With r2SCAN+rVV10 with HSE06 band edges, we obtain for the point defect V_S in monoclinic GeSiS₃ (P2₁/c, monoclinic) (4e site at (0.51, 0.74, 0.8), most favorable growth conditions for the defect) (remark: further charges may be stable) an E_form (E_F at midgap) of 2.07 eV.
With r2SCAN with HSE06 band edges, we obtain for the point defect Sr_Ag in trigonal Ag₂GaAlO₄ (P-3m1, trigonal) (in equilibrium with the competing phases the host would decompose into) an E_form (E_F at midgap) of 3.99 eV.
Calculations on the point defect Ag_Cu in tetragonal AgCu₂SbS₄ (I-42m, tetragonal) (in the growth environment that most promotes this defect) with r2SCAN with HSE06 band edges yield an E_form (E_F at midgap) of 0.05 eV.
Calculations on the point defect Zr_Bi in monoclinic Bi₂(SeO₃)₃ (bismuth(III) selenite) (P2₁/c, monoclinic) (4e site at (0.33, 0.13, 0.69), most favorable growth conditions for the defect) with r2SCAN with HSE06 band edges (remark: further charges may be stable) yield an E_form (E_F at midgap) of 1.11 eV.
With r2SCAN with HSE06 band edges, we obtain for the point defect V_S in monoclinic CaAgScS₃ (P2₁/m, monoclinic) (2e site at (0.69, 0.25, 0.96), most favorable growth conditions for the defect) (remark: further charges may be stable; From another starting structure this defect rearranged the whole cell, so a lower form exists, its energies are upper limits, and its levels may be wrong) an E_form (E_F at midgap) of 1.04 eV.
Calculations on the point defect Hᵢ in chalcopyrite silver aluminum diselenide (in the growth environment that most promotes this defect) with r2SCAN with HSE06 band edges (remark: further charges may be stable) yield an E_form (E_F at midgap) of 1.72 eV.
Calculations on the point defect Mg_Cu in monoclinic Cu₂CdGeTe₃S (Cm, monoclinic) (in the growth environment that most promotes this defect) with r2SCAN+rVV10 with HSE06 band edges yield an E_form (E_F at midgap) of 1.09 eV.
With r2SCAN with HSE06 band edges, we obtain for the point defect Y_Ca in PbCl2-type calcium difluoride (in the growth environment that most promotes this defect) an E_form (E_F at midgap) of -2.41 eV.
With r2SCAN with HSE06 band edges, we obtain for the point defect V_C in 4H-carborundum (under growth conditions most conducive to the defect, on the 2a site at (0, 0, 0.19)) an E_form (E_F at midgap) of 3.88 eV.
With r2SCAN with HSE06 band edges, we obtain for the point defect P_Si in K2NiF4-type C2S (I4/mmm, tetragonal) (in the growth environment that most promotes this defect) (remark: further charges may be stable) an E_form (E_F at midgap) of 2.04 eV.
Calculations on the point defect N_O in monoclinic CaV₂O₆ (calcium metavanadate) (C2/m, monoclinic) (Wyckoff position 4i (0.25, 0, 0.4), at the chemical potential limit that most favours the defect) with r2SCAN with HSE06 band edges (remark: further charges may be stable) yield an E_form (E_F at midgap) of 4.03 eV.
Calculations on the point defect Li_Sr in monoclinic SrGa₂Ge₂O₈ (P2₁/c, monoclinic) (in the growth environment that most promotes this defect) with r2SCAN with HSE06 band edges yield an E_form (E_F at midgap) of 2.06 eV.
With r2SCAN with HSE06 band edges, we obtain for the point defect O_P in orthorhombic Ca₃AlP₃ (Pnma, orthorhombic) (4c site at fractional coordinates (0.1, 0.25, 0.88), growth optimized for forming this defect) an E_form (E_F at midgap) of 0.52 eV.
Calculations on the point defect As_Cd in chalcopyrite cadmium germanium diarsenide (in the growth environment that most promotes this defect) with r2SCAN+rVV10 with HSE06 band edges yield an E_form (E_F at midgap) of 1.43 eV.
With r2SCAN with HSE06 band edges, we obtain for the point defect V_Bi in orthorhombic SrBi₂Ta₂O₉ (SBT) (Aea2, orthorhombic) (in the growth environment that most promotes this defect) (remark: By its imaginary polar vibration the perfect crystal would distort at 0 K, and these numbers are for the undistorted form) an E_form (E_F at midgap) of 2.85 eV.
Calculations on the point defect F_Te in cubic NaPrTe₂ (Fd-3m, cubic) (in the growth environment that most promotes this defect) with r2SCAN+rVV10 with HSE06 band edges yield an E_form (E_F at midgap) of 0.43 eV.